DFT results

TiNb2V2N5 (P3m1) by r²SCAN -> unit cell volume (10 atoms) 97.18 Å³, volume per atom 9.718 Å³
trigonal SbBP$_{2}$ (#156) by PET-MAD-S 1.6 (machine-learned potential) -> unit cell volume (Z = 1) 78.11 Å³
trigonal CdZn$_{2}$Mg$_{3}$Te$_{6}$ (#157) by r²SCAN -> unit cell volume (12 atoms) 386.7 Å³
Na2AuBi (P63/mmc) by r2SCAN+rVV10 -> unit cell volume 200.7 Å³, number of formula units Z 2
orthorhombic RhMnCaAsP (#44) by GGA-PBEsol (remark: doubtful: it relaxed to a cell whose proportions differ from the given one's by over 8%) -> unit cell volume 159.7 Å³, number of formula units Z 2, volume per atom 15.97 Å³
rhombohedral GaInSSe (#160) by PBE+D3(BJ) -> unit cell volume (hexagonal axes) 303.2 Å³, number of formula units Z 3
rhombohedral GaAlN$_{2}$ (#166) by SevenNet-0 (machine-learned potential) -> unit cell volume (hexagonal axes) 107.2 Å³, number of formula units Z 3
WIBr2 (Cc) by r2SCAN+U -> unit cell volume 1041 Å³, number of atoms in the cell 32
CsCl-type CdLa (#221) by LDA -> unit cell volume (Z = 1) 55.56 Å³
H8TiN2F6 (P-3m1) by r2SCAN+D3(BJ) -> unit cell volume (Z = 1) 137.0 Å³, volume per atom 8.061 Å³
monoclinic RbCsGeO$_{2}$Se (#12) by r2SCAN+rVV10 -> unit cell volume 631.9 Å³, number of atoms in the cell 24
cubic InAuGe (#216) by GGA-PBEsol -> unit cell volume 261.4 Å³, number of atoms in the cell 12, volume per atom 21.79 Å³
RbPbBiF6 (Cmcm) by r²SCAN -> unit cell volume 629.3 Å³, number of formula units Z 4
tetragonal Sc$_{2}$YLaO$_{6}$ (#121) by MACE-MPA-0 (machine-learned potential) -> unit cell volume 260.5 Å³, number of atoms in the cell 20
orthorhombic NbTiLuO$_{6}$ (#44) by HSE -> unit cell volume 184.7 Å³, number of atoms in the cell 18
cubic TiZrCaBaO$_{6}$ (#216) by PBEsol+U -> unit cell volume 527.6 Å³, number of formula units Z 4